First-principles data

r2SCAN run on AgCu2RuF8 (P-1) finished: C_v(50 K) = 68 J/(mol K), C_v(100 K) = 142 J/(mol K), C_v(200 K) = 224 J/(mol K), C_v(298 K) = 259 J/(mol K), C_v(600 K) = 288 J/(mol K), C_v(1000 K) = 295 J/(mol K)
r2SCAN run on Ba2AuBi (Fm-3m) finished: lowest optical-branch frequency at the BZ center (negative for an imaginary mode) = 34.89 cm-1, directionally averaged linear coefficient of thermal expansion (CTE) at 300 K = 21.88 10⁻⁶/K, average Grüneisen parameter at 300 K = 1.904, molar heat capacity at constant pressure and 300 K = 102.68 J/(mol K), third-law entropy at 298.15 K = 234.32 J/(mol K)
r2SCAN+rVV10 run on MgCdTe2 (I-42d) finished: C_v(50 K) = 45.2 J/(mol K), C_v(100 K) = 72.8 J/(mol K), C_v(200 K) = 90.8 J/(mol K), C_v(298 K) = 95.6 J/(mol K), C_v(600 K) = 98.8 J/(mol K), C_v(1000 K) = 99.2 J/(mol K)
r2SCAN run on Sc5SbSe4 (Immm) finished: convex hull distance ΔE_hull = 44 meV atom⁻¹, cohesive energy E_c = 4.93 eV/atom, DOS at E_F = 0.57 per eV per atom, Sommerfeld constant without mass enhancement = 13.3 mJ/(mol K²), D_calc = 5.14 g cm⁻³, formation energy with SOC = -1.654 eV/atom
r2SCAN run on Hf2TaCo (P4/mmm) finished: convex hull distance ΔE_hull = 80 meV atom⁻¹, cohesive energy E_c = 6.48 eV/atom, DOS at E_F = 0.78 per eV per atom, Sommerfeld constant without mass enhancement = 7.36 mJ/(mol K²), D_calc = 13.79 g cm⁻³, formation energy with SOC = -0.138 eV/atom
r2SCAN+rVV10 run on Ba3ThSe7 (Imm2) finished: C_v(50 K) = 135 J/(mol K), C_v(100 K) = 218 J/(mol K), C_v(200 K) = 257 J/(mol K), C_v(298 K) = 266 J/(mol K), C_v(600 K) = 273 J/(mol K), C_v(1000 K) = 274 J/(mol K)
r2SCAN run on cubic spinel ZnIn2O4 finished: lattice vibrational entropy at 50 K = 9.8 J/(mol K), lattice vibrational entropy at 100 K = 36.4 J/(mol K), lattice vibrational entropy at 200 K = 95.9 J/(mol K), lattice vibrational entropy at 298 K = 146.3 J/(mol K), lattice vibrational entropy at 600 K = 254.1 J/(mol K), lattice vibrational entropy at 1000 K = 340.2 J/(mol K)
r2SCAN run on Y4Mg5 (I4/mmm) finished: convex hull distance ΔE_hull = 66 meV atom⁻¹, cohesive energy E_c = 2.83 eV/atom, DOS at E_F = 0.62 per eV per atom, Sommerfeld constant without mass enhancement = 13.14 mJ/(mol K²), D_calc = 3.18 g cm⁻³
r2SCAN run on MgNi4P2 (P42/mnm) finished: convex hull distance ΔE_hull = 0.0 meV atom⁻¹, cohesive energy E_c = 4.44 eV/atom, DOS at E_F = 0.45 per eV per atom, Sommerfeld constant without mass enhancement = 7.42 mJ/(mol K²), D_calc = 6.33 g cm⁻³
r2SCAN run on HfTi2Ni2Pd2As4 (Pm) finished: convex hull distance ΔE_hull = 31 meV atom⁻¹, cohesive energy E_c = 4.83 eV/atom, DOS at E_F = 0.16 per eV per atom, Sommerfeld constant without mass enhancement = 4.2 mJ/(mol K²), D_calc = 8.54 g cm⁻³, formation energy with SOC = -0.759 eV/atom
r2SCAN run on Cs2BaNpO6 (Fm-3m) finished: convex hull distance ΔE_hull = 92 meV atom⁻¹, cohesive energy E_c = 4.91 eV/atom, DOS at E_F = 0.85 per eV per atom, Sommerfeld constant without mass enhancement = 20.0 mJ/(mol K²), D_calc = 6.17 g cm⁻³, formation energy with SOC = -2.506 eV/atom
r2SCAN run on CuGe2P3 (Cc) finished: lattice vibrational entropy at 50 K = 11.4 J/(mol K), lattice vibrational entropy at 100 K = 43.2 J/(mol K), lattice vibrational entropy at 200 K = 105.6 J/(mol K), lattice vibrational entropy at 298 K = 154.2 J/(mol K), lattice vibrational entropy at 600 K = 251.4 J/(mol K), lattice vibrational entropy at 1000 K = 326.4 J/(mol K)